Compound, Space group, System, Method, Remark, Effective mass of electrons [mₑ]
Na15SnGe8P, "Cmcm, orthorhombic", -, DFT-r2SCAN, -, 0.16
C10H8MnN14, "P-1, triclinic", -, r²SCAN+rVV10, -, 15.00
Bi2CdO4, "I41/amd, tetragonal", -, DFT-r2SCAN, -, 1.60
Cs2Rb3LiF6, "C2, monoclinic", -, DFT-r2SCAN, -, 0.57
Li2ZnSiSe4, "Pc, monoclinic", -, DFT-r2SCAN, -, 0.86
NaCrSe2, "P-3m1, trigonal", -, DFT-PBEsol, -, 0.37
RbPaV2O8, "P-3m1, trigonal", -, DFT-r2SCAN, -, 2.20
C4H14Cl2NO8Sm, "P21, monoclinic", -, r²SCAN+rVV10, -, 2.40
BaCaP4O12, P21/c, -, DFT-r2SCAN, -, 0.54
BeZn3S4, "P-43m, cubic", -, DFT-HSE06, -, 0.24
Cs2TaOBr5, "I4mm, tetragonal", in the Cs2TaOCl5 lattice, DFT (LDA), doubtful, 0.60
NaCuPuTe3, "Cmcm, orthorhombic", -, r²SCAN+rVV10, -, 28.00
RbKBaSrCl6, "R3, rhombohedral", -, LAK, -, 0.48
RbTaSBr4, C2, -, rVV10, -, 1.07
LuNbO4, "Cmc21, orthorhombic", -, rMS-RPBEl, -, 1.50
NaUVO6, "P21/c, monoclinic", -, DFT-r2SCAN, -, 7.00